Crystal	Symmetry	Functional	Result
Cs2PdH4	I4/mmm	AM05	unit-cell volume 349.2 Å³; number of atoms in the cell 14
Sc2InGaS6	Cm	DFT-LDA	unit-cell volume 407.1 Å³; number of formula units Z 2; volume per atom 20.36 Å³
ordered PbS0.25Se0.5Te0.25	R3m	PET-OMAD-S (machine-learned potential)	unit-cell volume (hexagonal axes) 694.0 Å³; number of atoms in the cell 24
MnB2O4	C222_1	r2SCAN+U	unit-cell volume 237.4 Å³; number of atoms in the cell 28
K2SnHfTeSe3	Pm	DFT (PBEsol)	unit-cell volume 231.8 Å³; number of formula units Z 1
TiTa2O6	P42/mnm	r2SCAN+U	unit-cell volume (Z = 2) 211.9 Å³; volume per atom 11.77 Å³
PtAs2	Pa-3	DFT (PBEsol)	unit-cell volume 214.6 Å³; number of atoms in the cell 12; volume per atom 17.88 Å³
MnAl2Si	P6_3/mmc	r2SCAN meta-GGA	unit-cell volume (Z = 2) 109.2 Å³